Calculations on a (1 0 1̄) slab of monoclinic Ca₂MgS₃ (calcium magnesium sulfide) (C2/m) with DFT (r2SCAN) yield a surface energy of 0.5 J/m².
Calculations on rhombohedral Ca₃MnBr₈ (calcium manganese bromide) (R3̄m) with hybrid DFT (HSE06) yield a sizes of the largest moments within atomic spheres (Mn) of 4.59 μB.
Calculations on BaBe2As2 (I4/mmm) with DFT (PBEsol) yield a lowest optical phonon at the zone centre (negative if imaginary) of 85.17 cm⁻¹.
Calculations on Pd2CuAl (I4/mmm) with DFT (r2SCAN) yield an interband ε2 (3 eV) of 8.1 and an interband ε2 (5 eV) of 5.6.